{"formula": "SnGe2O6", "sg": "P-31m", "case": "temperature: 300, carriers: electrons, doping: 19", "xc": "AMSET in r2SCAN with spin-orbit coupling", "AMSET-calculated electron mobility μe at room temperature [cm² V⁻¹ s⁻¹]": 339, "n-type Seebeck coefficient S (10¹⁹ cm⁻³, 300 K, AMSET) [uV/K]": -105, "n-type PF_max at room temperature calculated with AMSET [μW/(cm K²)]": 3.6}
{"formula": "Na3YIn2O6", "sg": "C2/m", "case": "temperature: 300, carriers: electrons, doping: 19", "xc": "AMSET in r2SCAN with spin-orbit coupling", "AMSET-calculated electron mobility μe at room temperature [cm² V⁻¹ s⁻¹]": 110, "n-type Seebeck coefficient S (10¹⁹ cm⁻³, 300 K, AMSET) [uV/K]": -140, "n-type PF_max at room temperature calculated with AMSET [μW/(cm K²)]": 3.3}